Calculated properties

With r2SCAN+D3(BJ), we obtain for trigonal calcium chloride (CaCl2) (P-3m1) (remark: doubtful: two programs disagree under rev-vdW-DF2) a c-axis component of the lattice thermal conductivity tensor at room temperature of 1.217 W/mK. Experimentally, CaCl2 (Pnnm) has a thermal conductivity of 0.04 W/(cm K), or 4 W/(m K).
With r²SCAN, we obtain for tetragonal platinum(II) sulfate (PtSO4) (I-4) (remark: doubtful: two programs disagree under PBEsol) a c-axis component of the lattice thermal conductivity tensor at room temperature of 6.394 W/mK.